intermetallic Y3ScAl4 (P4/mmm, #123) was studied in r²SCAN, where its number of electrons in occupied 4d states per Y atom equals 2.3, its yttrium 4d band centre (filled states only, Fermi level at zero) equals -2.14 eV, its number of electrons in occupied 3d states per Sc atom equals 1.9, its scandium 3d band centre (filled states only, Fermi level at zero) equals -1.91 eV, its number of electrons in occupied 3p states per Al atom equals 2.2 and its aluminum 3p band centre (filled states only, Fermi level at zero) equals -2.41 eV.

Within r²SCAN, Sc4PtZn3 (Pmmm) is found to have a number of electrons in occupied 3d states per Sc atom of 2.1, a scandium 3d band centre (filled states only, Fermi level at zero) of -1.88 eV, a number of electrons in occupied 5d states per Pt atom of 9.0, a platinum 5d band centre (filled states only, Fermi level at zero) of -3.81 eV, a number of electrons in occupied 3d states per Zn atom of 9.9 and a zinc 3d band centre (filled states only, Fermi level at zero) of -7.28 eV.

intermetallic Y4IrAg3 (P4/mmm, #123) was studied in r²SCAN, where its number of electrons in occupied 4d states per Y atom equals 2.1, its yttrium 4d band centre (filled states only, Fermi level at zero) equals -2.15 eV, its number of electrons in occupied 5d states per Ir atom equals 8.1, its iridium 5d band centre (filled states only, Fermi level at zero) equals -2.49 eV, its number of electrons in occupied 4d states per Ag atom equals 9.7 and its silver 4d band centre (filled states only, Fermi level at zero) equals -5.28 eV.

intermetallic ScZrCu (Fmmm, #69) was studied in r²SCAN, where its number of electrons in occupied 3d states per Sc atom equals 1.8, its scandium 3d band centre (filled states only, Fermi level at zero) equals -1.45 eV, its number of electrons in occupied 4d states per Zr atom equals 3.4, its zirconium 4d band centre (filled states only, Fermi level at zero) equals -1.28 eV, its number of electrons in occupied 3d states per Cu atom equals 9.7 and its copper 3d band centre (filled states only, Fermi level at zero) equals -3.48 eV.

Within r²SCAN, ordered Hg1.75Cd0.25H3 (P-1, #2) is found to have a number of electrons in occupied 5d states per Hg atom of 10, a mercury 5d band centre (filled states only, Fermi level at zero) of -6.87 eV, a number of electrons in occupied 4d states per Cd atom of 10, a cadmium 4d band centre (filled states only, Fermi level at zero) of -9.07 eV, a number of electrons in occupied 1s states per H atom of 1.0 and a hydrogen 1s band centre (filled states only, Fermi level at zero) of -7.16 eV.

Within r²SCAN, SrCdTi2O6 (C2/c) is found to have a number of electrons in occupied 4d states per Cd atom of 9.9, a centre of gravity of the occupied Cd 4d states with respect to the top of the valence band of -6.36 eV, a number of electrons in occupied 3d states per Ti atom of 2.0, a centre of gravity of the occupied Ti 3d states with respect to the top of the valence band of -2.64 eV, a number of electrons in occupied 2p states per O atom of 5.0 and a centre of gravity of the occupied O 2p states with respect to the top of the valence band of -1.85 eV.

Within r²SCAN, Tl2KSbF6 (P21/c, #14) is found to have a number of electrons in occupied 3p states per K atom of 6.0, a centre of gravity of the occupied K 3p states with respect to the top of the valence band of -11.99 eV, a number of electrons in occupied 6s states per Tl atom of 1.9, a centre of gravity of the occupied Tl 6s states with respect to the top of the valence band of -3.49 eV, a number of electrons in occupied 6p states per Tl atom of 0.4 and a centre of gravity of the occupied Tl 6p states with respect to the top of the valence band of -3.92 eV.

Within r2SCAN+rVV10, CH10BN3 (I41/amd, #141) is found to have a number of electrons in occupied 2p states per N atom of 4.2 and a centre of gravity of the occupied N 2p states with respect to the top of the valence band of -5.00 eV.

Within r²SCAN, TiIrZn3 (P21/m) is found to have a number of electrons in occupied 3d states per Ti atom of 3.0, a titanium 3d band centre (filled states only, Fermi level at zero) of -2.26 eV, a number of electrons in occupied 5d states per Ir atom of 8.2, an iridium 5d band centre (filled states only, Fermi level at zero) of -3.23 eV, a number of electrons in occupied 3d states per Zn atom of 10 and a zinc 3d band centre (filled states only, Fermi level at zero) of -7.79 eV.

europium gadolinium aluminum oxide (EuGdAl3O7) (P21, #4) was studied in r²SCAN, where its number of electrons in occupied 5d states per Eu atom equals 0.8, its centre of gravity of the occupied Eu 5d states with respect to the top of the valence band equals -6.42 eV, its number of electrons in occupied 4f states per Eu atom equals 6.9, its centre of gravity of the occupied Eu 4f states with respect to the top of the valence band equals -0.08 eV, its number of electrons in occupied 5d states per Gd atom equals 1.1 and its centre of gravity of the occupied Gd 5d states with respect to the top of the valence band equals -6.71 eV.

Pt2YGeSi (P4/nmm, #129) was studied in r²SCAN, where its number of electrons in occupied 4d states per Y atom equals 2.1, its yttrium 4d band centre (filled states only, Fermi level at zero) equals -2.89 eV, its number of electrons in occupied 5d states per Pt atom equals 9.0, its platinum 5d band centre (filled states only, Fermi level at zero) equals -4.36 eV, its number of electrons in occupied 4s states per Ge atom equals 1.4 and its germanium 4s band centre (filled states only, Fermi level at zero) equals -9.31 eV.

Within r²SCAN, bismuth palladium oxide (BiPd3O6) (Cmmm, #65) is found to have a number of electrons in occupied 2p states per O atom of 4.9 and an oxygen 2p band centre (filled states only, Fermi level at zero) of -4.58 eV.

Within r²SCAN, intermetallic Ca3NbPd12 (P4/mmm, #123) is found to have a number of electrons in occupied 4d states per Nb atom of 3.9, a niobium 4d band centre (filled states only, Fermi level at zero) of -3.34 eV, a number of electrons in occupied 4d states per Pd atom of 9.4 and a palladium 4d band centre (filled states only, Fermi level at zero) of -2.54 eV.

niobium iron ruthenium arsenide (Nb2FeRuAs2) (Pm, #6) was studied in r²SCAN, where its number of electrons in occupied 4s states per As atom equals 1.5, its centre of gravity of the occupied As 4s states with respect to the top of the valence band equals -11.93 eV, its number of electrons in occupied 4p states per As atom equals 3.6 and its centre of gravity of the occupied As 4p states with respect to the top of the valence band equals -4.21 eV.

C10H18Cu3N4O16P4 (P-1, #2) was studied in r2SCAN+rVV10, where its number of electrons in occupied 2p states per N atom equals 3.3, its centre of gravity of the occupied N 2p states with respect to the top of the valence band equals -6.19 eV, its number of electrons in occupied 1s states per H atom equals 0.5, its centre of gravity of the occupied H 1s states with respect to the top of the valence band equals -6.76 eV, its number of electrons in occupied 3d states per Cu atom equals 9.2 and its centre of gravity of the occupied Cu 3d states with respect to the top of the valence band equals -1.81 eV.

Within r²SCAN, Nb2Si2O12S (Cc, #9) is found to have a number of electrons in occupied 2p states per O atom of 4.9 and a centre of gravity of the occupied O 2p states with respect to the top of the valence band of -2.84 eV.

cobalt platinum antimonide (CoPtSb6) (C2/m, #12) was studied in r2SCAN+rVV10, where its number of electrons in occupied 5p states per Sb atom equals 3.3 and its antimony 5p band centre (filled states only, Fermi level at zero) equals -3.90 eV.

barium lanthanum iron oxide (Ba2LaFeO6) (Fm-3m, #225) was studied in r2SCAN+U, where its number of electrons in occupied 3d states per Fe atom equals 5.6, its centre of gravity of the occupied Fe 3d states with respect to the top of the valence band equals -5.27 eV, its number of electrons in occupied 2p states per O atom equals 5.0 and its centre of gravity of the occupied O 2p states with respect to the top of the valence band equals -1.71 eV.

K2Cs2OCl2 (I4/mmm, #139) was studied in r2SCAN+rVV10, where its number of electrons in occupied 3p states per Cl atom equals 5.8 and its centre of gravity of the occupied Cl 3p states with respect to the top of the valence band equals -3.99 eV.

Within r²SCAN, Y2ZnGa3 (Fmmm) is found to have a number of electrons in occupied 4d states per Y atom of 2.2, an yttrium 4d band centre (filled states only, Fermi level at zero) of -2.14 eV, a number of electrons in occupied 3d states per Zn atom of 9.9, a zinc 3d band centre (filled states only, Fermi level at zero) of -7.60 eV, a number of electrons in occupied 4s states per Ga atom of 1.1 and a gallium 4s band centre (filled states only, Fermi level at zero) of -7.01 eV.

Within r²SCAN, Ag2InBSe4 (I-4) is found to have a number of electrons in occupied 4p states per Se atom of 4.5 and a centre of gravity of the occupied Se 4p states with respect to the top of the valence band of -3.08 eV.

Within r²SCAN, sodium strontium tantalum phosphide (Na5SrTaP4) (Cc, #9) is found to have a number of electrons in occupied 5d states per Ta atom of 3.9, a number of electrons in occupied 3p states per P atom of 4.4 and a centre of gravity of the occupied P 3p states with respect to the top of the valence band of -1.38 eV.

La6C2NS3 (C2/m) was studied in r²SCAN, where its number of electrons in occupied 2p states per N atom equals 4.0, its nitrogen 2p band centre (filled states only, Fermi level at zero) equals -2.38 eV, its number of electrons in occupied 3p states per S atom equals 4.6 and its sulfur 3p band centre (filled states only, Fermi level at zero) equals -3.92 eV.

Within r²SCAN, Pr2SiO4Te (P21/c, #14) is found to have a number of electrons in occupied 5s states per Te atom of 1.7, a centre of gravity of the occupied Te 5s states with respect to the top of the valence band of -10.04 eV, a number of electrons in occupied 5p states per Te atom of 4.7 and a centre of gravity of the occupied Te 5p states with respect to the top of the valence band of -1.51 eV.